First-principles data

Pr3RuO7 [#38]; DFT (r2SCAN); antiferromagnetic ordering temperature in the absence of 4f moments 22 K; magnetic ordering temperature in the mean-field approximation with 4f moments omitted 41 K; Weiss constant θ without 4f-electron moments -7.7 K; spin-wave bandwidth 9.8 meV; maximum magnon velocity v_max 2.7 km s⁻¹; slowest spin-wave velocity vsw 1.4 km s⁻¹
perovskite HoCrO3; r²SCAN+U; antiferromagnetic ordering temperature in the absence of 4f moments 66 K; magnetic ordering temperature in the mean-field approximation with 4f moments omitted 92 K; Weiss constant θ without 4f-electron moments -96 K; spin-wave bandwidth 17 meV; maximum magnon velocity v_max 5.7 km s⁻¹